{"formula": "chalcopyrite LiGaTe2", "sg": "I-42d, No. 122", "xc": "PBEsol", "unit cell volume (Z = 4) [Å³]": 469.7}
{"formula": "orthorhombic BiPd3O6", "sg": "Cmmm, No. 65", "xc": "r²SCAN", "unit-cell volume (Z = 2) [Å³]": 248.0}